Computed values

- NaCrNbS₄ (P2/m): DFT (PBEsol) (remark: another spin order may be lower) total magnetic moment 2.48 μB per formula unit